DFT results

## RuCo2GeSi2 (space group Amm2, #38), uniaxial strain ∥ [001]: +2%
GGA-PBEsol results
maximum first-shell Si–neighbour separation r_max: 2.898 Å
average Poisson strain: -0.702 %